First-principles data

Within r2SCAN + spin-orbit coupling, Ca2WO5 (space group P21/c) is found to have a valence-band spin splitting Δv of 0.00 meV, a valence-band spin-splitting coefficient α of 0.00 eV Å, an energy separation of the spin-split conduction bands of 0.00 meV and a CB spin-splitting coefficient α of 0.00 eV Å.

Within r2SCAN + spin-orbit coupling, K₂InBiO (space group P2₁/m, #11) is found to have a valence-band spin splitting Δv of 0.00 meV, a valence-band spin-splitting coefficient α of 0.00 eV Å, an energy separation of the spin-split conduction bands of 0.00 meV and a CB spin-splitting coefficient α of 0.00 eV Å.

Within r2SCAN + spin-orbit coupling, C₃₄H₁₈O₂ (space group C2, #5) is found to have a valence-band spin splitting Δv of 0.00 meV and an energy separation of the spin-split conduction bands of 0.00 meV.

AgSc(SeO3)2 (space group Pnma) was studied in r2SCAN + spin-orbit coupling, where its valence-band spin splitting Δv equals 0.00 meV, its valence-band spin-splitting coefficient α equals 0.00 eV Å, its energy separation of the spin-split conduction bands equals 0.00 meV and its CB spin-splitting coefficient α equals 0.00 eV Å.

Within r2SCAN + spin-orbit coupling, CaCu₂SiSe₄ (space group I4̄2m, #121) is found to have a valence-band spin splitting Δv of 0.00 meV and an energy separation of the spin-split conduction bands of 0.00 meV.

Within r2SCAN + spin-orbit coupling, PbC₂O₄·2H₂O (space group Pnma, #62) is found to have a valence-band spin splitting Δv of 0.00 meV, a valence-band spin-splitting coefficient α of 0.00 eV Å, an energy separation of the spin-split conduction bands of 0.00 meV and a CB spin-splitting coefficient α of 0.00 eV Å.

Cs₆Au₂H₃Cl (space group C2/m, #12) was studied in r2SCAN + spin-orbit coupling, where its valence-band spin splitting Δv equals 0.00 meV, its valence-band spin-splitting coefficient α equals 0.00 eV Å, its energy separation of the spin-split conduction bands equals 0.00 meV and its CB spin-splitting coefficient α equals 0.00 eV Å.

CaBi₂F₁₂ (space group P1̄, #2) was studied in r2SCAN + spin-orbit coupling, where its valence-band spin splitting Δv equals 0.00 meV, its valence-band spin-splitting coefficient α equals 0.00 eV Å, its energy separation of the spin-split conduction bands equals 0.00 meV and its CB spin-splitting coefficient α equals 0.00 eV Å.

Within r2SCAN + spin-orbit coupling, Cs₂AtBr₇ (space group I4/mmm, #139) is found to have a valence-band spin splitting Δv of 0.00 meV, a valence-band spin-splitting coefficient α of 0.00 eV Å, an energy separation of the spin-split conduction bands of 0.00 meV and a CB spin-splitting coefficient α of 0.00 eV Å.

LaHAt2 (space group P63/mmc) was studied in r2SCAN + spin-orbit coupling, where its valence-band spin splitting Δv equals 0.00 meV, its valence-band spin-splitting coefficient α equals 0.00 eV Å, its energy separation of the spin-split conduction bands equals 0.00 meV and its CB spin-splitting coefficient α equals 0.00 eV Å.

Within r2SCAN + spin-orbit coupling, tungsten trioxide (space group P6₃/mcm, #193) is found to have a valence-band spin splitting Δv of 0.00 meV, a valence-band spin-splitting coefficient α of 0.00 eV Å, an energy separation of the spin-split conduction bands of 0.00 meV and a CB spin-splitting coefficient α of 0.00 eV Å.

potassium formate (space group Cmcm, #63) was studied in r2SCAN + spin-orbit coupling, where its valence-band spin splitting Δv equals 0.00 meV, its valence-band spin-splitting coefficient α equals 0.00 eV Å, its energy separation of the spin-split conduction bands equals 0.00 meV and its CB spin-splitting coefficient α equals 0.00 eV Å.

Ge₂SiS₄ (space group P2₁/c, #14) was studied in r2SCAN + spin-orbit coupling, where its valence-band spin splitting Δv equals 0.00 meV, its valence-band spin-splitting coefficient α equals 0.00 eV Å, its energy separation of the spin-split conduction bands equals 0.00 meV and its CB spin-splitting coefficient α equals 0.00 eV Å.

Within r2SCAN + spin-orbit coupling, C6H18Cl2N2O2 (space group P-1) is found to have a valence-band spin splitting Δv of 0.00 meV, a valence-band spin-splitting coefficient α of 0.00 eV Å, an energy separation of the spin-split conduction bands of 0.00 meV and a CB spin-splitting coefficient α of 0.00 eV Å.

Within r2SCAN + spin-orbit coupling, Rb₂Cu₂HfTe₄ (space group C222, #21) is found to have a valence-band spin splitting Δv of 4 meV, a valence-band spin-splitting coefficient α of 0.15 eV Å, an energy separation of the spin-split conduction bands of 0.00 meV and a CB spin-splitting coefficient α of 0.17 eV Å.

Nb₃SIBr₆ (space group P3m1, #156) was studied in r2SCAN + spin-orbit coupling, where its valence-band spin splitting Δv equals 13 meV, its energy separation of the spin-split conduction bands equals 4 meV and its CB spin-splitting coefficient α equals 0.06 eV Å.